Calculated properties

## PbSrSn₂O₆ (space group P4/mmm)
r2SCAN results
unit cell volume: 135.2 Å³
number of formula units Z: 1

## ZnRh2O4 (space group Fd-3m)
PBEsol results
unit cell volume: 614.7 Å³
number of formula units Z: 8
volume per atom: 10.98 Å³

## Ga₄AlAs₂Sb₃ (space group Imm2)
SevenNet-0+D3(BJ) (machine-learned potential) results
unit cell volume: 524.6 Å³
number of formula units Z: 2
volume per atom: 26.23 Å³

## AsSeI (space group P21/c)
MS2 results
unit cell volume (Z = 4): 382.6 Å³

## InAl₃AsSb₃ (space group Cm)
PBEsol results
unit cell volume: 458.5 Å³
number of formula units Z: 2
volume per atom: 28.66 Å³

## ZnHgTe₂ (space group P3m1)
HSE06 results
unit cell volume: 128.5 Å³
number of formula units Z: 1

## Nb2O5 (space group C2221)
r2SCAN+rVV10 results
unit cell volume (28 atoms): 331.2 Å³
volume per atom: 11.83 Å³

## Sc₆Al₂CN (space group Fm-3m)
PET-OMAD-S (machine-learned potential) results
unit cell volume (40 atoms): 691.7 Å³
volume per atom: 17.29 Å³